Calculated properties

With r2SCAN, we obtain for HfZr8 (I4/mmm) a Bader partial charge averaged over Hf sites of -0.66 e and a Bader partial charge averaged over Zr sites of 0.08 e. With r2SCAN, we obtain for B2Pt2Rh3 (C2/m) a Bader partial charge averaged over Rh sites of -0.03 e, a Bader partial charge averaged over Pt sites of -0.28 e and a Bader partial charge averaged over B sites of 0.33 e. Calculations on Eu3O6Re (P21/c) with r2SCAN yield a Bader partial charge averaged over Eu sites of 1.79 e, a Bader partial charge averaged over Re sites of 2.46 e and a Bader partial charge averaged over O sites of -1.31 e. With r2SCAN, we obtain for CrPd3Au12 (P4/mmm) a Bader partial charge averaged over Cr sites of 1.04 e, a Bader partial charge averaged over Pd sites of 0.07 e and a Bader partial charge averaged over Au sites of -0.10 e. Calculations on Y3Mg3RhPdCu (P-6) with r2SCAN yield a Bader partial charge averaged over Y sites of 1.54 e, a Bader partial charge averaged over Mg sites of 1.30 e, a Bader partial charge averaged over Rh sites of -3.00 e, a Bader partial charge averaged over Pd sites of -2.53 e and a Bader partial charge averaged over Cu sites of -2.99 e. With r2SCAN, we obtain for Ca3HLiP2 (Pnma) a Bader partial charge averaged over Li sites of 0.84 e, a Bader partial charge averaged over Ca sites of 1.43 e, a Bader partial charge averaged over P sites of -2.16 e and a Bader partial charge averaged over H sites of -0.79 e. Calculations on CrPt2Si3 (Pmc21) with r2SCAN yield a Bader partial charge averaged over Cr sites of 0.53 e, a Bader partial charge averaged over Pt sites of -1.23 e and a Bader partial charge averaged over Si sites of 0.65 e. Calculations on C8H6Cl2LiN2O5 (P-1) with r2SCAN+rVV10 yield a Bader partial charge averaged over Li sites of 0.91 e, a Bader partial charge averaged over C sites of 0.55 e, a Bader partial charge averaged over O sites of -1.25 e, a Bader partial charge averaged over N sites of -1.27 e, a Bader partial charge averaged over H sites of 0.63 e and a Bader partial charge averaged over Cl sites of -0.14 e. Calculations on Au3Ca4Ge (I4/mmm) with r2SCAN yield a Bader partial charge averaged over Ca sites of 1.38 e, a Bader partial charge averaged over Au sites of -1.32 e and a Bader partial charge averaged over Ge sites of -1.57 e. With r2SCAN, we obtain for Ca3Ga9Pd2 (Immm) a Bader partial charge averaged over Ca sites of 1.35 e, a Bader partial charge averaged over Pd sites of -0.77 e and a Bader partial charge averaged over Ga sites of -0.28 e. With r2SCAN+rVV10, we obtain for AgAlAu2Te4 (I-42m) a Bader partial charge averaged over Ag sites of 0.12 e, a Bader partial charge averaged over Au sites of -0.24 e, a Bader partial charge averaged over Al sites of 1.93 e and a Bader partial charge averaged over Te sites of -0.39 e. Calculations on AmZr2F12 (C2/m) with r2SCAN yield a Bader partial charge averaged over Am sites of 2.82 e, a Bader partial charge averaged over Zr sites of 2.93 e and a Bader partial charge averaged over F sites of -0.72 e.